Calculated properties

| Crystal | Space group | Case | Theory | Remark | Result | experimental value |
|---|---|---|---|---|---|---|
| cubic Li4In3AlSi4 | P-43m | - | r2SCAN+rVV10 | - | E_f -0.21 eV per atom | - |
| tetragonal Zr4AgAl3 | I4/mmm | - | LDA (VWN) | - | DOS within ~0.2 eV of E_F 0.819 states/eV per atom | - |
| orthorhombic HfRhPtCu | Pmmm | - | r²SCAN | - | g(E_F) 0.15 per eV per atom | - |
| tetragonal Mn12Zn4CN3 | P4/mmm | - | r²SCAN | - | Mn 3d orbital occupancy per atom 5.6; DOS-weighted average of E − E_F over occupied Mn 3d states -3.03 eV; Zn 3d orbital occupancy per atom 10; DOS-weighted average of E − E_F over occupied Zn 3d states -7.53 eV; C 2p orbital occupancy per atom 3.6; DOS-weighted average of E − E_F over occupied C 2p states -4.94 eV | - |
| Ni11Ir | P4/mmm | - | r²SCAN | - | calculated electronic band gap 0.00 eV | - |
| La2MgRh3Ge4 | P-4m2 | - | r²SCAN | - | interband part of Im ε(ω) at a photon energy of 3 eV 9.5; interband part of Im ε(ω) at a photon energy of 5 eV 7.7 | - |
| triclinic BiSn5Se6(100) slab | P-1 | - | rev-vdW-DF2 | - | surface formation energy 0.26 J m-2 | - |
| hexagonal aluminum monosulfide (AlS) | P63/mmc | P = 3 GPa | DFT-LDA | - | cell volume per atom 19.3 Å³ per atom | - |
| MgHgZn2Te4 | P3m1 | -1% biaxial strain in the (0001) plane | PBE0 | - | cell volume per atom 31.2 Å³ per atom | - |
| trigonal CsRb2Sb2Br9 | P-3m1 | - | r2SCAN+rVV10 | - | V_zz at the Cs nucleus 0.70 ×10²¹ V/m²; η_Q(Cs) 0.00; absolute value of eQV_zz/h at the cesium nucleus 0.058 MHz; position of the highest-frequency peak in the cesium NQR spectrum 0.012 MHz; V_zz at the Rb nucleus -0.069 ×10²¹ V/m²; η_Q(Rb) 0.00 | - |
| rhombohedral HgCd4Se5 | R3m | electrons as charge carriers | HSE06 with spin–orbit coupling | - | thermopower at 600 K for a doping level of 1e+18 cm⁻³ -278 μV/K; thermopower at 600 K for a doping level of 1e+19 cm⁻³ -115 μV/K | - |
| trigonal ZrTeSe | P3m1 | - | r2SCAN+D4 | - | solar absorption efficiency of a flat surface 59 %; LSPR quality factor −ε′/ε″ (λ = 633 nm) 0.22; R(633 nm) 52 %; polarised reflectance contrast ΔR at 633 nm 30 points | - |
| monoclinic Cs3BS3 | P21/c | - | r2SCAN+rVV10 | - | elastic modulus c44 9.1 GPa; elastic modulus c55 8.8 GPa; elastic modulus c66 9.1 GPa; elastic modulus c15 2.4 GPa; elastic modulus c25 5.3 GPa; elastic modulus c35 -0.4 GPa | - |
| monoclinic Nb3O5 | Cc | - | r²SCAN | - | c-axis electron effective mass 0.87 m_e; electron effective mass along [010] 4.9 m_e; effective electron mass along a* 6.6 m_e | - |
| trigonal InGa5AsSb5 | P3m1 | - | r²SCAN | - | E_f -0.26 eV per atom | - |
| hexagonal Mg2NbB6 | P6/mmm | - | r²SCAN | metallic, and in good metals electrons carry most of the heat | K/μ 1.05; speed of sound (longitudinal) 10.5 km s⁻¹; shear wave velocity 6.81 km s⁻¹; mean sound velocity v_m 7.47 km s⁻¹; Debye temperature (Θ_D) 1058 K; κ_min 3.0 W/(m K) | - |
| tetragonal MnZn4Po5 | I-4 | - | r2SCAN+rVV10 | - | average QTAIM atomic volume of Mn 18.9 Å³; average QTAIM atomic volume of Zn 18.8 Å³; average QTAIM atomic volume of Po 44.5 Å³ | - |
| rock-salt thulium arsenide(100) slab | Fm-3m | top layer TmAs, then TmAs | r²SCAN | - | mean in-plane tensile surface stress 1.4 N/m | - |
| tetragonal MgCd2ZnSe4 | I-4 | F-on-Se substitution (F_Se), under the most favorable growth conditions for the defect | r2SCAN+rVV10 with HSE06 band edges | - | E_f(q = +1, E_F = E_VBM) 0.52 eV; E_f(q = 0, E_F = E_VBM) 2.51 eV; E_f(q = -1, E_F = E_VBM) 4.02 eV | - |
| hexagonal ZrFe3B2 | P6/mmm | - | r²SCAN | - | E_f -0.31 eV per atom | - |
| orthorhombic Sc3ZrSi8 | Pmm2 | - | r²SCAN | - | elastic modulus c11 254 GPa; elastic modulus c12 76.6 GPa; elastic modulus c13 42.5 GPa; elastic modulus c22 198 GPa; elastic modulus c23 71.1 GPa; elastic modulus c33 122 GPa | - |
| trigonal Ta2CSe2 | P-3m1 | - | r2SCAN+rVV10 | - | real part of the dielectric function at 633 nm 6.1; optical dielectric constant (imaginary part, 633 nm) 8.0 | - |
| P4/mmm MnPt(001) on Fd-3m ZnGa2O4(100) | - | - | r2SCAN+rVV10 with HSE06 band edges | this method failed a lab check: a barrier's change between two metals on one substrate | n-type Schottky barrier 1.02 eV; p-type Schottky barrier 3.40 eV | - |
| Ta3FeNi | Cmme | 2 + 2 superlattice | r²SCAN | - | E_f -0.05 eV per atom | - |
| monoclinic Zr2S3 | P21/m | - | r²SCAN | - | G 36.6 GPa; tensile modulus 92.2 GPa; Poisson's ratio 0.26; theoretical density 4.35 g/cm3; bulk modulus 59.9 GPa; A^U 1.4 | Zr2S3 (cubic): density 4.29 g/cm³ (theoretical density) |
| monoclinic Hf2N2O(010) slab | P21/m | film 3.4 angstroms in thickness | HISS | - | surface ionization energy 5.99 eV | - |
| Na2Zn2O3 | P43212 | - | r²SCAN | - | formation energy relative to the convex hull 0.0 meV/atom; E_coh 3.53 eV per atom; theoretical density 4.21 g/cm3 | - |
| tetragonal LaScRhSi2(100) slab | I-4m2 | film 4.2 angstroms in thickness | vdW-DF | doubtful | DOS within ~0.2 eV of E_F 0.748 states/eV per atom | - |
| P63mc ZnS(0001)A [4H polytype] on P41212 TeO2(110) | - | - | r2SCAN+rVV10 with HSE06 band edges | - | ΔE_v (ZnS relative to TeO2) -0.395 eV; ΔE_c (ZnS relative to TeO2) -1.08 eV | - |
| monoclinic UZr3N4 | P2/c | - | r²SCAN | - | N(E_F) including spin-orbit coupling 0.54 per eV per atom | - |
| amorphous Ge40Te53S7 | - | - | r2SCAN+rVV10 | a learned potential made the glass | mass per unit volume 5.26 g/cm3 | - |
| tetragonal La2Rh3AuAs4 | P-4m2 | - | r²SCAN | - | real part of the dielectric function at 633 nm 2.1; optical dielectric constant (imaginary part, 633 nm) 12 | - |